Simulation summary

Q: What does r2SCAN give for Y<sub>4</sub>MnIn (No. 12)?
A: The conventional cell volume (24 atoms) is 673.0 Å³.

Task: estimate the r2SCAN result for PdNiInSn (P4mm).
Answer: unit cell volume 70.79 Å³ and number of atoms in the cell 4

Q: What does SevenNet-0 (machine-learned potential) give for InNbO<sub>4</sub> (No. 88)?
A: The conventional cell volume is 289.2 Å³, the number of formula units Z is 4 and the volume per atom is 12.05 Å³.

Q: What does revPBE give for Pb<sub>3</sub>HfTi<sub>2</sub>O<sub>9</sub> (No. 65)?
A: The unit-cell volume is 402.9 Å³, the number of formula units Z is 2 and the volume per atom is 13.43 Å³.